Calculated properties

InAlO3 [Pmn2_1] / DFT (r2SCAN) / unit cell volume (10 atoms) 161.4 Å³
ordered CdS0.6Se0.2Te0.2 [R3m] / Stillinger-Weber (force field) / volume of the conventional unit cell (hexagonal axes, 30 atoms) 811.1 Å³ / volume per atom 27.04 Å³
TiCo6Ge6 [P6/mmm] / DFT (PBE) / unit cell volume (Z = 1) 168.9 Å³ / volume per atom 12.99 Å³
CsMn3As5O19 [Cm] / PBE+U / unit cell volume 877.0 Å³ / number of formula units Z 2
GdNi [Cmcm] / vdW-DF2 / unit cell volume 177.8 Å³ / number of formula units Z 4
PbSb3OSe2S2F [C2/m] / r2SCAN+rVV10 / volume of the unit cell 935.6 Å³ / number of formula units Z 4
Y4Sn2N [I4/mmm] / PET-OMAD-S (machine-learned potential) / cell volume 339.6 Å³ / number of formula units Z 2
RbCO3 [R-3c] / r2SCAN+SOC / volume of the unit cell (hexagonal axes, Z = 6) 604.6 Å³
cubic Laves phase Au2Pb / DFT-LDA / unit-cell volume (Z = 8) 494.0 Å³
MgCd2ZnCo2O6 [Cm] / PET-OMat-S (machine-learned potential) / unit cell volume 329.8 Å³ / number of formula units Z 2 / volume per atom 13.74 Å³
W2MoRu [Fm-3m] / DFT (PBEsol) / unit cell volume 241.0 Å³ / number of atoms in the cell 16
NaMn2ScO6 [P2_1/m] / DFT (r2SCAN) / unit cell volume 188.4 Å³ / number of atoms in the cell 20